At the PET-OMat-S (machine-learned potential) level, LaCo2PtAl2 (space group Cccm) (remark: doubtful: the cell and its end members may not have kept one structure) shows an energy of mixing from LaPt3Al2 and LaCo3Al2 in the P6/mmm structure of -32.43 meV/atom.